Calculations on florenskyite (TiFeP) with r2SCAN yield a Neel temperature of 553 K, a mean field temperature of 829 K, a magnon bandwidth of 351 meV and a fastest magnon speed of 53 km/s. Calculations on Be4SiC3 in I-4m2 with AFQMC on cohesion (with the RPA's size correction) yield a cohesive energy by AFQMC of 5.37 eV per atom and a share of the cohesive energy that comes from correlation of 29 %. Calculations on Yb₂BeSi₃ in Fmmm with r2SCAN yield a reflectance (450 nm) of 43 %, a reflectance (550 nm) of 44 %, a reflectance (633 nm) of 43 % and a reflectance (650 nm) of 42 %. Calculations on RhVO₄ in Cmcm (at 600 K) with r2SCAN yield a cubic forces at classical thermal displacements percent of harmonic of 20, a four phonon percent of heat carrying phonons scattering of 7 and a tunnelling percent of conductivity of 2. Calculations on AgHg₂AlSe₄ in I-42m with r²SCAN+rVV10 yield an energy above hull of 17 meV/atom, a cohesive energy of 2.87 eV/atom, a density of 6.66 g/cm³ and a formation energy with spin-orbit coupling of -0.470 eV/atom. Calculations on a vacancy of Si next to interstitial H in zinc-blende SiGe in F-43m (an ordered alloy) with HSE06 (remark: another spin is within 0.1 eV) yield a net spin moment (charge -1) of 2 μB. With PBEsol, we obtain for η-Mn₃N₂ (remark: not the ground state) a formation energy of -0.29 eV per atom. Experiment gives it a formation enthalpy of -191.63 kJ/mol (298 K). With r2SCAN, we obtain for La₄Zn₃Sn in R-3m an interband ε2 (3 eV) of 9.9 and an interband ε2 (5 eV) of 7.1.